Calculated properties

We ran r²SCAN+rVV10 on MoWTeSeS2 in P3m1, no. 156 and found that its orbital-resolved DOS at EF for W 5d (eV⁻¹ per W atom) is 0.036, its orbital-resolved DOS at EF for Mo 4d (eV⁻¹ per Mo atom) is 0.10, its orbital-resolved DOS at EF for Te 5s (eV⁻¹ per Te atom) is 0.00, its orbital-resolved DOS at EF for Te 5p (eV⁻¹ per Te atom) is 0.20, its orbital-resolved DOS at EF for Se 4p (eV⁻¹ per Se atom) is 0.00 and its orbital-resolved DOS at EF for S 3p (eV⁻¹ per S atom) is 0.007.

When PdRhCa2N in P4/mmm, no. 123 is calculated with r2SCAN meta-GGA, the orbital-resolved DOS at EF for Ca 3d (eV⁻¹ per Ca atom) is 0.22, the orbital-resolved DOS at EF for Rh 4d (eV⁻¹ per Rh atom) is 0.68, the orbital-resolved DOS at EF for Pd 4d (eV⁻¹ per Pd atom) is 0.20 and the orbital-resolved DOS at EF for N 2p (eV⁻¹ per N atom) is 0.29.

We ran r2SCAN meta-GGA on Zn3Cu in Pmmn, no. 59 and found that its orbital-resolved DOS at EF for Cu 3d (eV⁻¹ per Cu atom) is 0.062 and its orbital-resolved DOS at EF for Zn 3d (eV⁻¹ per Zn atom) is 0.005.

When AgSb4 in P21/c, no. 14 is calculated with r²SCAN+rVV10, the orbital-resolved DOS at EF for Ag 4d (eV⁻¹ per Ag atom) is 0.11, the orbital-resolved DOS at EF for Sb 5s (eV⁻¹ per Sb atom) is 0.041 and the orbital-resolved DOS at EF for Sb 5p (eV⁻¹ per Sb atom) is 0.32.

We ran r2SCAN meta-GGA on Sn2In3Ag in Cmmm, no. 65 and found that its orbital-resolved DOS at EF for Ag 4d (eV⁻¹ per Ag atom) is 0.058, its orbital-resolved DOS at EF for In 5s (eV⁻¹ per In atom) is 0.14, its orbital-resolved DOS at EF for In 5p (eV⁻¹ per In atom) is 0.28, its orbital-resolved DOS at EF for Sn 5s (eV⁻¹ per Sn atom) is 0.092 and its orbital-resolved DOS at EF for Sn 5p (eV⁻¹ per Sn atom) is 0.40.

We ran r²SCAN+rVV10 on In2HgTe2 in P21/m, no. 11 and found that its orbital-resolved DOS at EF for Hg 5d (eV⁻¹ per Hg atom) is 0.013, its orbital-resolved DOS at EF for In 5s (eV⁻¹ per In atom) is 0.26, its orbital-resolved DOS at EF for In 5p (eV⁻¹ per In atom) is 0.19, its orbital-resolved DOS at EF for Te 5s (eV⁻¹ per Te atom) is 0.023 and its orbital-resolved DOS at EF for Te 5p (eV⁻¹ per Te atom) is 0.28.

We ran r2SCAN meta-GGA on Zr2CP in R-3m, no. 166 and found that its orbital-resolved DOS at EF for Zr 4d (eV⁻¹ per Zr atom) is 0.47, its orbital-resolved DOS at EF for C 2p (eV⁻¹ per C atom) is 0.12 and its orbital-resolved DOS at EF for P 3p (eV⁻¹ per P atom) is 0.18.

When AuMn2MgN in P4/mmm, no. 123 is calculated with r2SCAN meta-GGA, the orbital-resolved DOS at EF for Mn 3d (eV⁻¹ per Mn atom) is 0.42, the orbital-resolved DOS at EF for Au 5d (eV⁻¹ per Au atom) is 0.039 and the orbital-resolved DOS at EF for N 2p (eV⁻¹ per N atom) is 0.096.

We ran r2SCAN meta-GGA on Cu4Ho3Ge4 in Immm, no. 71 and found that its orbital-resolved DOS at EF for Ho 5d (eV⁻¹ per Ho atom) is 0.30, its orbital-resolved DOS at EF for Cu 3d (eV⁻¹ per Cu atom) is 0.081, its orbital-resolved DOS at EF for Ge 4s (eV⁻¹ per Ge atom) is 0.011 and its orbital-resolved DOS at EF for Ge 4p (eV⁻¹ per Ge atom) is 0.16.

When In8Pd3Mg4 in P-4m2, no. 115 is calculated with r2SCAN meta-GGA, the orbital-resolved DOS at EF for Pd 4d (eV⁻¹ per Pd atom) is 0.19, the orbital-resolved DOS at EF for In 5s (eV⁻¹ per In atom) is 0.13 and the orbital-resolved DOS at EF for In 5p (eV⁻¹ per In atom) is 0.36.

We ran r2SCAN meta-GGA on Hf2Ti4In2C in Immm and found that its orbital-resolved DOS at EF for Hf 5d (eV⁻¹ per Hf atom) is 0.51, its orbital-resolved DOS at EF for Ti 3d (eV⁻¹ per Ti atom) is 0.90, its orbital-resolved DOS at EF for In 5s (eV⁻¹ per In atom) is 0.015, its orbital-resolved DOS at EF for In 5p (eV⁻¹ per In atom) is 0.15 and its orbital-resolved DOS at EF for C 2p (eV⁻¹ per C atom) is 0.12.

We ran r2SCAN meta-GGA on Sn3GaPt4Ba2 in P-4m2, no. 115 and found that its orbital-resolved DOS at EF for Ba 5d (eV⁻¹ per Ba atom) is 0.62, its orbital-resolved DOS at EF for Pt 5d (eV⁻¹ per Pt atom) is 0.32, its orbital-resolved DOS at EF for Ga 4s (eV⁻¹ per Ga atom) is 0.047, its orbital-resolved DOS at EF for Ga 4p (eV⁻¹ per Ga atom) is 0.74, its orbital-resolved DOS at EF for Sn 5s (eV⁻¹ per Sn atom) is 0.059 and its orbital-resolved DOS at EF for Sn 5p (eV⁻¹ per Sn atom) is 0.64.

When Pd2NbTaB2 in Amm2, no. 38 is calculated with r2SCAN meta-GGA, the orbital-resolved DOS at EF for Ta 5d (eV⁻¹ per Ta atom) is 0.68, the orbital-resolved DOS at EF for Nb 4d (eV⁻¹ per Nb atom) is 0.83, the orbital-resolved DOS at EF for Pd 4d (eV⁻¹ per Pd atom) is 0.26 and the orbital-resolved DOS at EF for B 2p (eV⁻¹ per B atom) is 0.074.

We ran r²SCAN+rVV10 on InZnSb2 in I-42d, no. 122 and found that its orbital-resolved DOS at EF for Zn 3d (eV⁻¹ per Zn atom) is 0.036, its orbital-resolved DOS at EF for In 5s (eV⁻¹ per In atom) is 0.014, its orbital-resolved DOS at EF for In 5p (eV⁻¹ per In atom) is 0.22, its orbital-resolved DOS at EF for Sb 5s (eV⁻¹ per Sb atom) is 0.017 and its orbital-resolved DOS at EF for Sb 5p (eV⁻¹ per Sb atom) is 0.88.

We ran r2SCAN meta-GGA on Zn2NiZr in F-43m, no. 216 and found that its orbital-resolved DOS at EF for Zr 4d (eV⁻¹ per Zr atom) is 0.82, its orbital-resolved DOS at EF for Ni 3d (eV⁻¹ per Ni atom) is 0.36 and its orbital-resolved DOS at EF for Zn 3d (eV⁻¹ per Zn atom) is 0.014.

When Pt6Y2Si in C2/m, no. 12 is calculated with r2SCAN meta-GGA, the orbital-resolved DOS at EF for Y 4d (eV⁻¹ per Y atom) is 0.28, the orbital-resolved DOS at EF for Pt 5d (eV⁻¹ per Pt atom) is 0.22 and the orbital-resolved DOS at EF for Si 3p (eV⁻¹ per Si atom) is 0.26.

When AlPtRhSc in F-43m, no. 216 is calculated with r2SCAN meta-GGA, the orbital-resolved DOS at EF for Sc 3d (eV⁻¹ per Sc atom) is 0.41, the orbital-resolved DOS at EF for Rh 4d (eV⁻¹ per Rh atom) is 1.02, the orbital-resolved DOS at EF for Pt 5d (eV⁻¹ per Pt atom) is 0.50 and the orbital-resolved DOS at EF for Al 3p (eV⁻¹ per Al atom) is 0.44.

When Sc4SnBiN in Cmcm is calculated with r2SCAN meta-GGA, the orbital-resolved DOS at EF for Sc 3d (eV⁻¹ per Sc atom) is 0.72, the orbital-resolved DOS at EF for Sn 5s (eV⁻¹ per Sn atom) is 0.007, the orbital-resolved DOS at EF for Sn 5p (eV⁻¹ per Sn atom) is 0.11, the orbital-resolved DOS at EF for Bi 6s (eV⁻¹ per Bi atom) is 0.006, the orbital-resolved DOS at EF for Bi 6p (eV⁻¹ per Bi atom) is 0.062 and the orbital-resolved DOS at EF for N 2p (eV⁻¹ per N atom) is 0.030.

We ran r2SCAN meta-GGA on ZrNiRuZn in Pmmm and found that its orbital-resolved DOS at EF for Zr 4d (eV⁻¹ per Zr atom) is 0.22, its orbital-resolved DOS at EF for Ni 3d (eV⁻¹ per Ni atom) is 0.14, its orbital-resolved DOS at EF for Ru 4d (eV⁻¹ per Ru atom) is 0.12 and its orbital-resolved DOS at EF for Zn 3d (eV⁻¹ per Zn atom) is 0.009.

When CrRh3 in Pmmn is calculated with r2SCAN meta-GGA, the orbital-resolved DOS at EF for Cr 3d (eV⁻¹ per Cr atom) is 1.03 and the orbital-resolved DOS at EF for Rh 4d (eV⁻¹ per Rh atom) is 1.03.

When Ni6Sc2B in R-3m, no. 166 is calculated with r2SCAN meta-GGA, the orbital-resolved DOS at EF for Sc 3d (eV⁻¹ per Sc atom) is 0.19, the orbital-resolved DOS at EF for Ni 3d (eV⁻¹ per Ni atom) is 0.47 and the orbital-resolved DOS at EF for B 2p (eV⁻¹ per B atom) is 0.48.

When Ga3In2 in R-3m, no. 166 is calculated with r2SCAN meta-GGA, the orbital-resolved DOS at EF for In 5s (eV⁻¹ per In atom) is 0.13, the orbital-resolved DOS at EF for In 5p (eV⁻¹ per In atom) is 0.27, the orbital-resolved DOS at EF for Ga 4s (eV⁻¹ per Ga atom) is 0.11 and the orbital-resolved DOS at EF for Ga 4p (eV⁻¹ per Ga atom) is 0.27.

We ran r2SCAN meta-GGA on ZnCu2Mn in Fm-3m, no. 225 and found that its orbital-resolved DOS at EF for Mn 3d (eV⁻¹ per Mn atom) is 0.59, its orbital-resolved DOS at EF for Cu 3d (eV⁻¹ per Cu atom) is 0.098 and its orbital-resolved DOS at EF for Zn 3d (eV⁻¹ per Zn atom) is 0.009.

When RhHf2Ge in P21/m, no. 11 is calculated with r2SCAN meta-GGA, the orbital-resolved DOS at EF for Hf 5d (eV⁻¹ per Hf atom) is 1.00, the orbital-resolved DOS at EF for Rh 4d (eV⁻¹ per Rh atom) is 0.38, the orbital-resolved DOS at EF for Ge 4s (eV⁻¹ per Ge atom) is 0.014 and the orbital-resolved DOS at EF for Ge 4p (eV⁻¹ per Ge atom) is 0.24.